Computed values

| Crystal | Space group | Functional | Remark | Formation energy [eV per atom] |
|---|---|---|---|---|
| Al3B4N5As2 | Imm2 | r2SCAN+rVV10 | doubtful: it includes the strain energy of another functional's geometry | -0.67 |